First-principles data

## HgZn3Se2Te2 in Cm
GLLB-SC results
directional harmonic mean hole mass ⟨1/mh*⟩⁻¹: 0.171 m₀